Calculated properties

According to AM05, purple gold (AuAl$_2$) has a DOS within ~0.2 eV of E$_F$ of 0.301 states/eV per atom and a Fermi-surface average of v$_F$ of 11.04 10⁵ m/s.
According to SevenNet-l3i5 (machine-learned potential), AuLuO$_2$ (P6$_3$/mmc) has a lowest q = 0 optical phonon frequency ν$_{opt}$ (minus sign if imaginary) of 23.89 cm^-1.
At the r2SCAN+rVV10 level, AlGaSb$_2$ (R3m) shows a cell volume per atom of 28.8 Å3/atom.
According to r2SCAN+rVV10 shifted to the HSE06 gap, NpInBr$_4$ (C2/c) has a direct optical absorption onset E$_{onset}$ at 1 μm⁻¹ of 3.35 eV, a calculated E$_{onset}$ − E$_g$ of 0.13 eV, a direct optical absorption onset E$_{onset}$ at 10 μm⁻¹ of 4.18 eV, a linear absorption coefficient (direct transitions, 589 nm) of 0.00 per μm and a η$_{max}$ of an ideal 0.5 μm thick solar cell (direct transitions only) of 1.7 %.
According to r²SCAN, Cs replacing K in TaHfK$_2$O$_6$ (Fm$\bar{3}$m) (1 of 8 replaced) has a DOS within ~0.4 eV of E$_F$ of 0.529 states/eV per atom.
At the r²SCAN level, Ru$_2$Y (Fd$\bar{3}$m) shows a volume-normalized absorption cross section of a small nanosphere in water (400–700 nm) of 9.8 μm²/μm³ and a volume-normalized absorption cross section of a small nanosphere in water (700–1350 nm) of 2.3 μm²/μm³.
At the r2SCAN+rVV10 level, a bismuth (01$\bar{1}$2) contact to 1L lead iodide shows an energy per unit area to separate the interface into unrelaxed slabs of 0.226 J m-2, a height of the monolayer above the substrate surface of 3.79 Å, a contact work function of 4.17 eV and a vacuum level change (sheet-covered minus bare surface) of -0.0972 eV.
According to r²SCAN, Ti$_6$TlO$_4$N$_4$ (P2$_1$/m) has a cell volume per atom of 11.9 Å3/atom.
At the HSE level, Zn replacing Al neighboring the Al vacancy in corundum (alumina) (remark: Zn_Al–v_Al(0) can rearrange into a lower defect; Zn_Al–v_Al can rearrange into a lower defect; v_Al can rearrange into a lower defect) shows a complex binding energy (neutral defects, positive = bound) of 0.70 eV.
According to r2SCAN+rVV10, AlInSe$_2$ (I4/mcm) (temperature: 600 K) has a κ$_L$ along a in a single 100 nm grain of 0.42 W/m-K, a b-axis κ$_{ph}$ within one 100 nm crystallite of 0.42 W/m-K and a c-axis lattice thermal conductivity of a single 100 nm grain of 2.7 W/m-K.
At the r²SCAN level, Li8Sb2S (Immm) shows a cell volume per atom of 17.7 Å3/atom.
At the r2SCAN+rVV10 level, AmTl$_3$Se$_3$ (P2$_1$/m) shows a cell volume per atom of 32.2 Å3/atom.
At the HSE level, C replacing O neighboring Mg replacing Si in alpha-quartz silica (remark: C_O–Mg_Si(+2) has rearranged away from the named sites; C_O–Mg_Si(+2) may not be converged; C_O–Mg_Si(+1) may not be converged) shows a transition level ε(2+/+) measured from the VBM of 3.17 eV and a transition level ε(2+/+) measured down from the CBM of 4.62 eV.
At the r2SCAN+U level, BaAg2O4 (I41/a) shows a magnetic moment per atom of 0.00 μB/atom.
At the r2SCAN+rVV10 level, ScUSe4 (P2/m) shows an effective mass of holes at 20° to the ab-plane normal of 0.67 mₑ, a b-axis hole mass m$_h$,b of 1.2 mₑ and a m$_h$* (20° from a) of 3.2 mₑ.
According to r²SCAN, MoPt7 (I4/mmm) has a spontaneous magnetization of 0.088 T and a spin polarisation P(E$_F$) of 3 %.